Q: What does EAM (force field) give for CoNi4Pt3 (P4/mmm) (remark: without LO-TO splitting)?
A: The ω_max(Γ) is 288 cm⁻¹.

Task: estimate the r²SCAN+U result for the (001) surface plane of B2CeClO4 (P-1) (terminated by Cl over Ce).
Answer: γ_surf 0.28 J/m^2